Compound  Space group  Case  Functional  Remark  Result
GaPtNiY  P63mc  -  r²SCAN  -  NN Ni–Ga separation 2.51 Å; NN Pt–Ga separation 2.56 Å; NN Y–Ni separation 2.86 Å
β-Al0.25In0.5Ga1.25O3/β-Al0.75In0.5Ga0.75O3 interface, (−201) orientation, at the in-plane lattice constant of β-Al0.75In0.5Ga0.75O3  -  -  a dielectric-dependent hybrid with spin–orbit coupling  this method failed a lab check: barrier for holes  valence band offset E_v(β-Al0.25In0.5Ga1.25O3) − E_v(β-Al0.75In0.5Ga0.75O3) 0.0996 eV
okayamalite (Ca2SiB2O7)  -  -  r²SCAN  -  average on-site force constant of Ca 157 N/m; average on-site force constant of Si 715 N/m; average on-site force constant of B 455 N/m; average on-site force constant of O 338 N/m
Cd4Se3S  Pmn21  Se vacancy, site 2a at 0 0.16 0.62  r²SCAN+rVV10 with HSE06 band edges  further charges may be stable  E_ZPL (electron capture, initial charge +1) 1.25 eV; avg. phonon energy (e⁻ capture at q = +1) 10 meV; classical NMP barrier (e⁻ capture, initial charge state +1) 0.01 eV
InPt2Sr2  C2/c  -  r²SCAN  -  R(450 nm) 49 %; R(550 nm) 53 %; R(633 nm) 55 %; R(650 nm) 55 %
Ba4Hf3TiO12  Amm2  (100) surface, ending in HfO2 over BaO, HfO2, BaO and HfO2, from the bulk band edges  HSE  -  surface ionisation energy 6.46 eV
C14H11LiO4  P-1  -  r²SCAN+rVV10 shifted to the HSE06 gap  -  index of refraction at 589 nm along a principal axis tilted 38° from b 1.49; refractive index at 589 nm in a direction 38° from the a axis 1.92; n(589 nm) at 52° from c 1.98
Ga3Y  Pm-3m  in the YPt3 lattice  r²SCAN  -  mean NN distance 2.898 Å; ⟨d⟩ from the Ga site to its 12 NNs 2.898 Å
Al2PtLaSi  I4mm  -  r²SCAN  -  elastic modulus c11 179 GPa; elastic modulus c12 62.6 GPa; elastic modulus c13 70.9 GPa; elastic modulus c33 195 GPa; elastic modulus c44 70.6 GPa; elastic modulus c66 67.4 GPa
Sr3Al5P  Pmmn  -  r²SCAN  -  density 3.12 g/cm3; E_hull (compound itself excluded from the hull) 25 meV per atom; crystal binding energy relative to isolated atoms 3.49 eV per atom; electronic DOS g(E_F) 0.17 per eV per atom
LaSb3Te6  P21/m  Sb-on-La antisite, at the defect's most favorable μ limit  r²SCAN+rVV10 with HSE06 band edges  further charges may be stable  E_f(q = 0, E_F = E_VBM) 0.09 eV
Hf2TiO5  P1  -  r²SCAN+U  -  volume per atom 12.3 Å3/atom